Within r2SCAN, hexagonal C1 Cs2 F2 O3 Pb1 Sr1 Te1 in #187 is found to have a unit cell volume (Z = 1) of 253.8 Å³ and a volume per atom of 23.07 Å³.